DFT results

(10-10)-oriented wurtzite CuI surface [P63mc, No. 186], terminated by CuI over CuI
functional: r2SCAN+rVV10
tensile surface stress averaged over directions: 0.0 N/m

(111)-oriented GaY3N surface [Pm-3m, No. 221], terminated by a half layer of N over Y3Ga
functional: r²SCAN
tensile surface stress averaged over directions: 0.6 N/m

(01-12)-oriented Chevrel-phase Mo6LaSe8 surface, terminated by a half layer of Se over Mo
functional: r²SCAN
tensile surface stress averaged over directions: 0.9 N/m

(0001)-oriented U2N2Se surface [P-3m1, No. 164], terminated by a half layer of Se over U
functional: r²SCAN
tensile surface stress averaged over directions: -0.6 N/m

Ag2CuP4O12 [C2/c], (001) surface, ending in Ag (out of AgPO2) over O, O, P, O, PO2 (out of AgPO2), CuO2 and AgPO2
functional: r²SCAN
tensile surface stress averaged over directions: 0.0 N/m

(10-14)-oriented SnZnLa surface [P63/mmc, No. 194], terminated by Zn over Sn, Sn, Zn and 4 La
functional: r²SCAN
tensile surface stress averaged over directions: 0.9 N/m

(101)-oriented Ga4Ca3 surface [Immm, No. 71], terminated by a half layer of Ca over Ca and Ga
functional: r²SCAN
tensile surface stress averaged over directions: -0.4 N/m

(0001)-oriented ScY3Ca3S8 surface [R-3m, No. 166], terminated by a half layer of Ca over S
functional: r²SCAN
tensile surface stress averaged over directions: 0.0 N/m

(110)-oriented Ti4Bi2O11 surface [C2/m, No. 12], terminated by Bi over O
functional: r²SCAN
tensile surface stress averaged over directions: 1.0 N/m

(20-1)-oriented PdLa4O7 surface [C2/m, No. 12], terminated by O over La
functional: r²SCAN
tensile surface stress averaged over directions: 2.7 N/m

Sc3IrO [Cmcm], (001) surface, ending in half a plane of O over Sc
functional: r²SCAN
tensile surface stress averaged over directions: 0.2 N/m

(100)-oriented Ir2La5O12 surface [C2/m, No. 12], terminated by 2 La over 4 O
functional: r²SCAN
tensile surface stress averaged over directions: 0.4 N/m

(101)-oriented Ba2TeF2 surface [I4/mmm, No. 139], terminated by Ba over F
functional: r2SCAN+rVV10
tensile surface stress averaged over directions: -0.1 N/m

(011)-oriented Al6Zn2Pt surface [Immm, No. 71], terminated by Al over Zn, Al and Al
functional: r²SCAN
tensile surface stress averaged over directions: 0.7 N/m

(100)-oriented Hg3Zr surface [Pm-3m, No. 221], terminated by a half layer of Hg over ZrHg
functional: r²SCAN
tensile surface stress averaged over directions: 1.7 N/m

(110)-oriented rock-salt TaC surface, terminated by TaC over TaC
functional: r²SCAN
tensile surface stress averaged over directions: 2.3 N/m